Calculated properties

orthorhombic Bi₂Se₂S [Pnma, #62] was studied in r²SCAN+rVV10, where its calculated minimum direct band gap with spin-orbit coupling equals 0.80 eV.